Simulation summary

SnAc2O2 (space group #139) was studied in r²SCAN+rVV10, where its energy above hull equals 0.0 meV/atom, its cohesive energy equals 6.09 eV/atom, its density equals 7.74 g/cm³ and its formation energy with spin-orbit coupling equals -2.728 eV/atom. Within r2SCAN, VTiGeC (space group #164) is found to have an electrons per atom (filled shells, Ge 4p) of 2.9, a band centre from the Fermi level (filled shells, Ge 4p) of -3.49 eV, an electrons per atom (filled shells, C 2p) of 3.3 and a band centre from the Fermi level (filled shells, C 2p) of -4.13 eV. Within r2SCAN, Ga8Cu3Ca3 (space group #12) is found to have a states at the Fermi level of 0.28 per eV per atom. YPSe2S2 (space group #2) (600 K) was studied in r²SCAN+rVV10, where its median speed (heat carriers along the worst direction) equals 1.1 km/s and its median lifetime (heat carriers along the worst direction) equals 12 ps. Zn4CuPtLa2 (space group #38) was studied in r2SCAN, where its wavelength (dip in reflectance) equals 740 nm and its reflectance (dip in reflectance) equals 54 %. Within r²SCAN+rVV10, Ti4SnTe8 (space group R-3m) is found to have a net magnetic moment of 0.16 μB/atom. Within r2SCAN, BaCm(CO3)2F (space group R-3m) is found to have a nearest neighbours (C–O) of 1.28 Å, a nearest neighbours (Cm–F) of 2.30 Å and a nearest neighbours (Ba–O) of 2.82 Å. Within PBEsol, Al2Au2CaSr (space group #164) is found to have a calculated band gap of 0.00 eV. Ti5Ge (space group Cmmm) was studied in r2SCAN, where its lowest optical phonon at the zone centre (negative if imaginary) equals 152.1 cm⁻¹. andalusite (Al2SiO5) (300 K) was studied in r2SCAN, where its frequency below which heat is carried (50%) equals 94 cm-1 and its frequency below which heat is carried (90%) equals 276 cm-1. Within r2SCAN, Sc2SeS2 (space group Immm) is found to have a rms displacement at 298 K (S, a) of 0.086 Å, a rms displacement at 298 K (S, b) of 0.073 Å and a rms displacement at 298 K (S, c) of 0.096 Å. TaNbCo2Si2 (space group P-4m2) (+1.5% biaxial strain in the (001) plane) was studied in r2SCAN, where its lowest optical phonon at the zone centre (negative if imaginary) equals 145.8 cm⁻¹, its mean electronic relative permittivity equals 19.33 and its long-wavelength refractive index (mean over directions) equals 4.396. Within LDA, Mn4MgS3Se2 (space group #160) (remark: not the ground state) is found to have a density of states within about 0.2 eV of the Fermi level of 0.367 states/eV per atom, a spin polarisation near the Fermi level of -68.62 % and a largest spin moment on one atom of 4.660 μB. Sr2PdHg (space group P21/m) was studied in Eliashberg theory (on r²SCAN's linear response, with PBEsol's spin-orbit correction), where its Sommerfeld coefficient γ in r2SCAN, with any correction for spin-orbit coupling equals 9.81 mJ/(mol K²), its superconducting temperature by anisotropic Eliashberg theory in r2SCAN, with any correction for spin-orbit coupling equals 0.0 K, its electron-phonon coupling λ equals 0.37, its superconducting temperature by isotropic Eliashberg theory equals 0.0 K, its product of λ and the phonons' mean square energy in r2SCAN, with any correction for spin-orbit coupling equals 33 meV² and its logarithmic mean energy of the phonons that couple in r2SCAN, with any correction for spin-orbit coupling equals 8.1 meV. Within PBE0, the Mg-Y pair (Mg_{Hf}–Y_{Hf}) in ordered Hf0.5Zr0.5O2 (space group #7) (atomically ordered alloy) (remark: Mg_Hf–Y_Hf can rearrange into a lower defect) is found to have a transition level above valence band (0/-1) of 1.28 eV. Within r²SCAN+rVV10 with HSE06 band edges, Cc Cu2GeSe3(010) deposited on P-4m2 AlGaAs2(100) [zincblende (110)] is found to have a valence offset (film less substrate) of 0.448 eV and a conduction offset (film less substrate) of -0.819 eV. Sc2CoRh (space group P4/mmm) was studied in r²SCAN + spin-orbit coupling, where its magnetic anisotropy constant equals 0.82 MJ/m³ and its magnetic anisotropy energy equals 0.33 meV per magnetic atom. Be2MgN2 (space group #164) was studied in HSE06, where its calculated least direct gap equals 6.56 eV. Within r²SCAN+rVV10, R-3m Bi(01-12) on Fm-3m Pd(111) is found to have a work of separation of 2.48 J/m², a shortest distance across of 2.64 Å and a contact potential of -1.22 eV. Be incorporated on the Al sublattice (site 1 of 2) in D022 niobium trialuminide (3.7% Be substitution) was studied in PBEsol, where its density of states within about 0.4 eV of the Fermi level equals 0.214 states/eV per atom. Ca2Ti2O5Br2 (space group I4/mmm) was studied in HSE06, where its calculated band gap equals 3.70 eV. Within MGGAC, a neutral Sc-on-As antisite (site 2 of 2) in Sc6As3SeS2 (space group C2/m) (36-atom cell) is found to have a density of states within about 0.4 eV of the Fermi level of 0.489 states/eV per atom. barium hafnium sulfide (space group #12) was studied in r²SCAN+rVV10, where its bulk over shear modulus equals 2.59, its longitudinal sound speed equals 3.63 km/s, its transverse sound speed equals 1.83 km/s, its mean sound speed equals 2.06 km/s, its Debye temperature equals 209 K and its minimum lattice thermal conductivity equals 0.47 W/(m K). Within r²SCAN with HSE06 band edges, antisite Mo on the Mg sublattice in β-magnesium molybdate (4i position, fractional coordinates 0.2, 0, 0.36) is found to have a zero phonon line (electron capture at charge +2) of 2.97 eV, a relaxation energy (electron capture at charge +2) of 0.65 eV, a mean phonon energy (electron capture at charge +2) of 85 meV, a lower bound on the Huang Rhys factor (electron capture at charge +2) of 7.7, a classical barrier to nonradiative capture (electron capture at charge +2) of 2.05 eV and an emission peak if radiative (electron capture at charge +2) of 2.31 eV. Ag3Mg2PtO6 (space group C2/m) (at 300 K) was studied in r2SCAN, where its frequency below which heat is carried in 100 nm grains (50%) equals 98 cm-1 and its frequency below which heat is carried in 100 nm grains (90%) equals 266 cm-1. Hg incorporated on the Ag sublattice (site 2 of 2) in SnAg2MgSe4 (space group #82) (1 out of 8) was studied in r²SCAN+SOC (remark: doubtful: it includes the strain energy of another functional's geometry), where its substitution energy equals 0.65 eV. ZrGaSbO6 (space group #102) (300 K) was studied in r2SCAN, where its frequency below which heat is carried in 100 nm grains (50%) equals 106 cm-1 and its frequency below which heat is carried in 100 nm grains (90%) equals 256 cm-1. TiTaN2 (space group #36) was studied in r2SCAN, where its volume equals 10.2 Å³/atom. Ni substituting for Li in ferroelectric LiTaO3 (space group R3c) (1 in 8) was studied in r2SCAN (remark: doubtful: the moment doesn't fit the electron count, so bands are partly filled on this k-mesh), where its net spin moment of the cell equals 1.106 μB and its largest spin moment on one atom equals 1.404 μB. rock salt zinc(II) selenide was studied in HSE06 + spin-orbit coupling, where its undoped Seebeck coefficient with scattering by density of states (300 K) equals -106 μV/K, its undoped Seebeck coefficient with scattering by density of states (600 K) equals -77 μV/K and its undoped Seebeck coefficient with scattering by density of states (900 K) equals -67 μV/K. ZnCePO (space group #166) was studied in r2SCAN, where its distance to the next valence band of its spin equals 0.00 eV. Within r2SCAN, Fr6Se2IBr (space group #187) (biaxially strained by +1% in the (0001) plane) is found to have a lowest optical phonon at the zone centre (negative if imaginary) of -28.91 cm⁻¹, a mean electronic relative permittivity of 3.134 and a long-wavelength refractive index (mean over directions) of 1.770.